Calculated properties

- NbCuSn (space group Pnma): r²SCAN+D3(BJ)-ATM unit cell volume 202.8 Å³, number of formula units Z 4, volume per atom 16.90 Å³
- monoclinic K<sub>2</sub>CuF<sub>8</sub> (space group C2/m, monoclinic): r2SCAN meta-GGA unit cell volume 338.1 Å³, number of atoms in the cell 22